At the r²SCAN+rVV10 level, YCoNiB2 [I-4m2] shows a unit cell volume of 116.0 Å³, a number of formula units Z of 2 and a volume per atom of 11.60 Å³. According to r2SCAN, monoclinic MgNb2RuSe6 [C2/m, #12] has a volume of the unit cell of 434.8 Å³ and a number of formula units Z of 2. At the r2SCAN level, orthorhombic AsPdY [Pnma, #62] shows a volume of the unit cell (12 atoms) of 230.8 Å³. According to PBEsol, CaPdSnGe [Cmc21] has a cell volume of 331.0 Å³ and a number of atoms in the cell of 16. At the PET-OMat-S (machine-learned potential) level, rhombohedral CdHgSSe [R3m, #160] shows a cell volume V (hexagonal axes) of 341.2 Å³ and a number of formula units Z of 3. At the r²SCAN+rVV10 level, hexagonal Ga2Sc [P6/mmm, #191] shows a unit cell volume of 51.87 Å³, a number of atoms in the cell of 3 and a volume per atom of 17.29 Å³. According to PET-OMat-S (machine-learned potential), orthorhombic MoW [Cmmm, #65] has a volume of the conventional unit cell of 63.94 Å³ and a number of atoms in the cell of 4. At the r2SCAN level, monoclinic BNaO2 [P21/c, #14] shows a cell volume (16 atoms) of 175.7 Å³. According to PBEsol, monoclinic GeHf2O8Zr [Cm, #8] has a unit-cell volume of 314.6 Å³ and a number of atoms in the cell of 24. According to PBEsol, orthorhombic AgBiIn [Immm, #71] has a volume of the conventional unit cell (12 atoms) of 289.8 Å³. At the BEEF-vdW level, cubic CrN4Ti3 [Pm-3m, #221] shows a volume of the unit cell of 75.72 Å³ and a number of formula units Z of 1. At the r2SCAN level, rhombohedral F6PdSn [R-3, #148] shows a conventional cell volume (hexagonal axes, Z = 3) of 338.4 Å³ and a volume per atom of 14.10 Å³. At the PBEsol level, cubic FeMnV2 [Fm-3m, #225] shows a unit cell volume (Z = 4) of 181.9 Å³. According to PBEsol, orthorhombic Fe2Mn3NiPt2 [Pmm2, #25] has a cell volume (8 atoms) of 98.04 Å³ and a volume per atom of 12.25 Å³. At the PBEsol level, Ta5Zn [P2/m] shows a unit cell volume (6 atoms) of 102.1 Å³. At the PBEsol level, berlinite (AlO4P) [P3221, #154] shows a conventional cell volume (Z = 3) of 237.6 Å³ and a volume per atom of 13.20 Å³. According to r²SCAN+rVV10, hexagonal CaCsP [P63/mmc, #194] has a volume of the conventional unit cell of 223.6 Å³ and a number of formula units Z of 2. At the r2SCAN level, Rb3KH4 [Cmmm] shows a unit cell volume of 415.4 Å³ and a number of formula units Z of 2. According to r2SCAN, monoclinic Sc5Se6 [C2/m, #12] has a volume of the unit cell of 479.6 Å³ and a number of formula units Z of 2. At the BEEF-vdW level, rhombohedral AtPSr2 [R-3m, #166] shows a cell volume (hexagonal axes, 12 atoms) of 445.2 Å³. According to r2SCAN, Li2CdSb [F-43m] has a unit cell volume (Z = 4) of 343.2 Å³. According to optB88-vdW, tetragonal perovskite O3SnSr has a volume of the unit cell of 274.9 Å³ and a number of formula units Z of 4. At the PET-OMAD-S (machine-learned potential) level, rock-salt HfC [Fm-3m] shows a volume of the conventional unit cell of 97.99 Å³ and a number of atoms in the cell of 8. At the HSE06 level, cubic BaBiCdNa [F-43m, #216] (remark: doubtful: two programs disagree under PBEsol) shows a cell volume (16 atoms) of 547.9 Å³.